1. tetragonal TiCoAl₂ (P4/mmm): r²SCAN with spin–orbit coupling orbital moments (spins along c, Ti) -0.009 μB, orbital moments (spins along a, Ti) -0.001 μB